Computed values

We ran r2SCAN meta-GGA on YOsGe3 (I4mm) (remark: without LO-TO splitting) and found that its highest optical phonon frequency at Γ is 289 cm-1.

When La4NiPt3 (Pmm2) is calculated with r2SCAN meta-GGA, the shear modulus of elasticity is 20.4 GPa, the E-modulus is 56.6 GPa, the ν is 0.38, the density is 10.1 g/cc, the bulk modulus B is 80.7 GPa and the universal anisotropy index A^U is 0.62.

When the boron vacancy (V_B) in gamma-BiB3O6 (P21/c) (site 4e at 0.32 0.66 0.79, in the growth that favours it most) is calculated with r²SCAN with HSE06 band edges, the midgap formation energy is 2.57 eV.

When the interface between V(110) and tetragonal zirconia-structured HfO2(101) is calculated with r²SCAN+rVV10 (remark: this method failed a lab check: a work of adhesion's change between two substrates), the work of separation W_sep is 2.55 J m⁻², the work of adhesion Wad (at most 2γ_metal) is 2.55 J m⁻² and the wetting angle is 97 degrees.